Simulation summary

crystal, symmetry, system, theory, remark, result
tetragonal HfCuAu, I4mm, -, DFT (r2SCAN), -, mean-field ordering temperature 94 K; Curie-Weiss temperature θCW 94 K; bandwidth of the spin-wave dispersion 270 meV
triclinic Co2Ni3Pt5Cu6, P1, "P1-ordered, unlike-pair fraction 41%", BEEF-vdW, doubtful: it includes the strain energy of another functional's geometry, formation energy per atom 0.01 eV per atom
tetragonal La2Au3Sn6, I4mm, -, DFT (r2SCAN), -, CIELAB lightness L* 82; CIE 1976 a* coordinate -1; colour coordinate b* 1; metric chroma C*ab 1
monoclinic MgZn2Se3, Cc, n-type conduction, HSE06 with spin–orbit coupling, -, "S (300 K, doping 1e+18 cm⁻³) -260 uV/K; S (300 K, doping 1e+19 cm⁻³) -99 uV/K; S (300 K, doping 1e+20 cm⁻³) -25 uV/K"
chalcopyrite InAlAs2, I-42d, Si on Al's site, hybrid DFT (HSE06), -, trap level Et − Ev (0/+1) 1.64 eV; trap depth Ec − Et (0/+1) 0.00 eV
tetragonal Sr2CrWO6, I4/mmm, -, r2SCAN+U, -, average Bader volume of Sr 15.7 Å3; average Bader volume of Cr 7.3 Å3; average Bader volume of W 9.3 Å3; average Bader volume of O 12.3 Å3
PtIn6Ga2O8, Fm-3m, at 300 K, DFT (r2SCAN), -, 3rd-order/2nd-order force ratio in percent for thermal displacements with classical statistics 16; % of heat-carrying phonon scattering from 4ph processes 6; Wigner coherence term as a percentage of total κL 4
hexagonal Ca2Mg2CuP3, P63/mmc, -, DFT (r2SCAN), -, max. phonon frequency 392 cm⁻¹; highest zone-center longitudinal optical phonon frequency 392 cm⁻¹; average phonon frequency ⟨ω⟩ 219 cm⁻¹; ΘD from the first moment of the phonon DOS 421 K; width of the largest phonon bandgap 0 cm⁻¹; vibrational energy at 0 K 40.8 meV per atom
hexagonal ScZn2, P6/mmm, "(11-20)-oriented surface, 10.7 Å thick film", PET-OMAD-S (machine-learned potential), -, γ_surf 1.55 J/m²
orthorhombic BaSi6N8O, Imm2, -, DFT (PBEsol), without LO-TO splitting, top zone-centre optical mode 1123 cm⁻¹
orthorhombic KTi2SbO6, Pmm2, -, DFT (r2SCAN), -, V/N 13.2 Å³/atom
monoclinic TiV8, C2/m, "single Ti ↔ V site swap, charge: 0", DFT (r2SCAN), -, formation energy of a close antisite pair -0.02 eV
MgGaVO4, P4122, -, hybrid DFT (HSE06), -, calculated E_gap 3.02 eV
Cs4Mg3H10, Cmce, "Mg vacancy, site 8f at 0 0.12 0.84, in equilibrium with the phases into which the crystal would decompose", r2SCAN with HSE06 band edges, -, formation energy (EF = Eg/2) 2.14 eV
triclinic Fe5Ni, P-1, -, SevenNet-0 (machine-learned potential), -, V/N 11.7 Å³/atom
monoclinic CsRbMoO4, P21/m, -, DFT (r2SCAN), -, magnitude of the Rb quadrupole coupling constant 14.6 MHz; highest pure quadrupole resonance frequency of rubidium 7.90 MHz; principal EFG component Vzz at the Mo site 3.91 ×10²¹ V/m²; electric field gradient asymmetry η at the molybdenum nucleus 0.02; magnitude of the Mo quadrupole coupling constant 2.08 MHz; highest pure quadrupole resonance frequency of molybdenum 0.624 MHz
rhombohedral SrBi2SnS6, R3, -, hybrid DFT (HSE06), -, calculated E_gap 1.73 eV
rhombohedral CuNiSeS, R3m, -, DFT (r2SCAN), -, single-crystal elastic constant C11 102 GPa; single-crystal elastic constant C12 62.9 GPa; single-crystal elastic constant C13 60.7 GPa; single-crystal elastic constant C33 117 GPa; single-crystal elastic constant C44 13.7 GPa; single-crystal elastic constant C14 -4.6 GPa
SbAsSe3, Pnma, "Te on Sb's site, in the growth that favours it most", r2SCAN+rVV10 with HSE06 band edges, -, formation energy at the VBM for charge state +1 -0.12 eV; formation energy at the VBM for charge state 0 0.68 eV; formation energy at the VBM for charge state -1 1.15 eV
L10 FePd, P4/mmm, -, DFT (r2SCAN), -, logarithmic volume derivative of the magnetic moment 0.30; bulk modulus 179 GPa
columbite-type MgV2O6, -, native oxygen interstitial, r2SCAN with HSE06 band edges, further charges may be stable, trap level Et − Ev (+1/+2) 1.01 eV; trap depth Ec − Et (+1/+2) 2.55 eV; trap level Et − Ev (0/+1) 1.55 eV; trap depth Ec − Et (0/+1) 2.01 eV
Fm-3m Ag(111) on I4/mmm Dy2O2Te(103), -, -, r2SCAN+rVV10, this method failed a lab check: work of separation, ideal work of separation (W_sep) 1.03 J/m²
Pb6B10O21, P-1, "Be on B's site, site 2i at 0.44 0.57 0.8", r2SCAN with HSE06 band edges, further charges may be stable, trap level Et − Ev (-1/0) 0.94 eV; trap depth Ec − Et (-1/0) 3.42 eV
triclinic PbAl(OH)2F3, P-1, -, r2SCAN+rVV10, -, monolayer ionization energy 7.83 eV; monolayer electron affinity 2.58 eV; layer height h from lowest to highest nucleus 4.18 Å; stacking period per layer in the parent crystal 4.79 Å; shortest interlayer contact 1.67 Å
rhombohedral RhPd, R-3m, -, DFT (r2SCAN), -, Rh–Rh nearest-neighbor distance 2.63 Å; Pd–Pd nearest-neighbor distance 2.73 Å
Sr2Pt6AlP, R-3m, -, DFT (r2SCAN), -, reflection dip wavelength λ_dip 460 nm; reflectance at the dip 47 %
Sc2NiAg, P4/mmm, -, DFT (r2SCAN), -, plasma frequency along the a axis 5.6 eV; plasma energy along the c axis 5.5 eV
Nb–O-terminated diamond(111) interface, -, -, DFT (r2SCAN), -, specific interface energy γi -5.88 J/m²
HP-KB3O5, -, hole transport, HSE06 with spin–orbit coupling, "The holes are so heavy that they may hop rather than move in bands, which the calculation assumes", "S (900 K, doping 1e+18 cm⁻³) 783 uV/K; S (900 K, doping 1e+19 cm⁻³) 585 uV/K; S (900 K, doping 1e+20 cm⁻³) 386 uV/K; S (900 K, doping 1e+21 cm⁻³) 186 uV/K"
triclinic Sn5Pb3O12, P1, -, r2SCAN+rVV10, -, mixing energy relative to Pb2O3 and Sn2O3 in the P21/c structure 64.09 meV per atom
ZnSc4Zr, P4/mmm, -, DFT (r2SCAN), -, "ρ_calc 4.112 g/cm3; average nearest-neighbor distance ⟨dNN⟩ 3.023 Å; unit-cell edge length a 3.265 Å; lattice parameter c 12.75 Å; ⟨dNN⟩ (Zn site, 12-fold coordination) 2.995 Å"
BaAg2In, R-3m, -, DFT (r2SCAN), -, ratio of absorption cross-section to particle volume for a small sphere suspended in water at wavelengths of 400 to 700 nm 36 μm²/μm³; ratio of absorption cross-section to particle volume for a small sphere suspended in water at wavelengths of 700 to 1350 nm 5.6 μm²/μm³